Within DFT-r2SCAN, TiRh3 [Pm-3m] is found to have a magnetic moment of 0.00 μB per formula unit.

CaNi [Cmcm] was studied in DFT-r2SCAN, where its magnetic moment equals 0.00 μB per formula unit.